Simulation summary

* KCdMnCl6 (C2/c): r2SCAN+U+rVV10 magnetisation 0.19 T
* monoclinic Ag$_{4}$Ge$_{2}$S$_{4}$TeSe (Cm): DFT (PBEsol) electron effective mass 0.07 electron masses
* hexagonal TlNaTe$_{2}$ (P$\bar{6}$m2): r2SCAN+rVV10 absorption of a small sphere in water (400 to 700 nm) 10 μm²/μm³, absorption of a small sphere in water (700 to 1350 nm) 4.9 μm²/μm³
* rhombohedral Ca$_{2}$TeI$_{2}$ (R$\bar{3}$m): rVV10 lowest optical phonon at the zone centre (negative if imaginary) 48.72 cm⁻¹